DFT results

orthorhombic AuCaBaSi3 (Fmmm) by DFT-r2SCAN → energy above hull 33 meV/atom, cohesive energy 4.23 eV/atom, states at Fermi level 0.14 per eV per atom, unenhanced Sommerfeld coefficient 2.04 mJ/(mol K²), density 5.29 g/cm³, formation energy with spin-orbit coupling -0.653 eV/atom
monoclinic Pd2Ni2TiZrHfAs4 (Pm) by DFT-r2SCAN → energy above hull 7 meV/atom, cohesive energy 4.99 eV/atom, states at Fermi level 0.12 per eV per atom, unenhanced Sommerfeld coefficient 3.2 mJ/(mol K²), density 8.67 g/cm³, formation energy with spin-orbit coupling -0.833 eV/atom
Ni3Cu2Zn3 (Immm) by DFT-r2SCAN → energy above hull 32 meV/atom, cohesive energy 3.43 eV/atom, states at Fermi level 0.32 per eV per atom, unenhanced Sommerfeld coefficient 6.08 mJ/(mol K²), density 8.97 g/cm³
monoclinic AuPd8P2 (C2/m) by DFT-r2SCAN → energy above hull 15 meV/atom, cohesive energy 4.30 eV/atom, states at Fermi level 0.44 per eV per atom, unenhanced Sommerfeld coefficient 11.3 mJ/(mol K²), density 11.03 g/cm³, formation energy with spin-orbit coupling -0.385 eV/atom
rhombohedral Zn16CoLa2 (R3m) by DFT-r2SCAN → energy above hull 32 meV/atom, cohesive energy 2.16 eV/atom, states at Fermi level 0.35 per eV per atom, unenhanced Sommerfeld coefficient 15.8 mJ/(mol K²), density 7.48 g/cm³
monoclinic SnHgCu2Se2S2 (C2) by DFT-r2SCAN → energy above hull 20 meV/atom, cohesive energy 3.17 eV/atom, states at Fermi level 0.005 per eV per atom, unenhanced Sommerfeld coefficient 0.104 mJ/(mol K²), density 6.05 g/cm³, formation energy with spin-orbit coupling -0.360 eV/atom
rhombohedral Al2Co7Sc3 (R-3m) by DFT-r2SCAN → energy above hull 51 meV/atom, cohesive energy 4.68 eV/atom, states at Fermi level 0.71 per eV per atom, unenhanced Sommerfeld coefficient 20.0 mJ/(mol K²), density 6.03 g/cm³
monoclinic Ni3Sc4 (C2/m) by DFT-r2SCAN → energy above hull 83 meV/atom, cohesive energy 4.62 eV/atom, states at Fermi level 0.63 per eV per atom, unenhanced Sommerfeld coefficient 10.36 mJ/(mol K²), density 4.61 g/cm³